DFT results

Ta3C2 (space group P-3m1, no. 164); vdW-DF3-opt2; density of states within about 0.2 eV of the Fermi level: 0.558 states/eV per atom
TaPtAl (space group F-43m); RPA@r2SCAN; formation energy: -0.69 eV/atom
AgPtScO4 (space group Imma, no. 74); DFT (r2SCAN); bulk over shear modulus: 4.20; longitudinal sound speed: 5.01 km/s; transverse sound speed: 2.13 km/s; mean sound speed: 2.41 km/s; Debye temperature: 305 K; minimum lattice thermal conductivity: 0.93 W/(m K)
TlMnNpCl6 (space group P-31c, no. 163); r2SCAN+U+rVV10 shifted to the HSE06 gap; onset of direct absorption at 1 per μm: 3.91 eV; theoretical onset above band gap: 0.24 eV; onset of direct absorption at 10 per μm: 4.68 eV; direct absorption at 589 nm: 0.00 per μm; efficiency of an ideal solar cell 0.5 μm thick by direct absorption: 0.3 %
cubic boron arsenide (space group F-43m, no. 216); DFT (r2SCAN); mean static permittivity: 9.4; mean polar phonon: 87 meV; mean phonon: 55 meV
Ag3VTe4 (space group P-43m, no. 215); r2SCAN+rVV10; formation energy: -0.14 eV/atom
Ni3Se4O10Cl2 (space group C2/m, no. 12); AM05+U (remark: not the ground state); largest spin moment on one atom: 1.776 μB
Sc3O (space group P6322, no. 182); DFT (r2SCAN); magnetic moment: 0.00 μB/atom
AgPdF4 (space group C2/m); DFT (r2SCAN); energy above hull: 31 meV/atom; cohesive energy: 3.15 eV/atom; density: 5.45 g/cm³
Sr2Ni3PtSb4 (space group P-4m2, no. 115); DFT (r2SCAN); interband ε2 (0.5 eV): 59; interband ε2 (0.75 eV): 41; interband ε2 (1 eV): 26; interband ε2 (1.25 eV): 20; interband ε2 (1.5 eV): 13; interband ε2 (2 eV): 8.9
Zn2P2Se6 (zinc phosphorus triselenide) (space group R-3, no. 148); r2SCAN+rVV10; gap slope with pressure: 53.5 meV/GPa; theoretical gap slope with log volume: -1.37 eV; theoretical least direct gap slope with log volume: -1.13 eV; hydrostatic bulk modulus: 25.6 GPa
ordered Sn0.25Si0.25Ge0.5 (space group R3m, no. 160), P = 1 GPa; DFT (PBEsol); volume: 24.4 Å³/atom